| formula | symmetry | theory | calculated band gap [eV] |
|---|---|---|---|
| Y6RhS4 | #63 | hybrid DFT (HSE06) | 0.00 |